First-principles data

With r2SCAN meta-GGA, we obtain for Au1 Ga2 Sr2 [C2/m] an imaginary part of the dielectric constant due to interband transitions at 0.5 eV of 68, an imaginary part of the dielectric constant due to interband transitions at 0.75 eV of 42, an imaginary part of the dielectric constant due to interband transitions at 1 eV of 27, an imaginary part of the dielectric constant due to interband transitions at 1.25 eV of 21, an imaginary part of the dielectric constant due to interband transitions at 1.5 eV of 19 and an imaginary part of the dielectric constant due to interband transitions at 2 eV of 16.